{"formula": "KTl₂BSe₃", "sg": "#11", "xc": "HSE06", "calculated energy gap [eV]": 1.54}
{"formula": "SrPt3Ga2", "sg": "P6/mmm", "xc": "r2SCAN+SOC", "calculated energy gap [eV]": 0.00}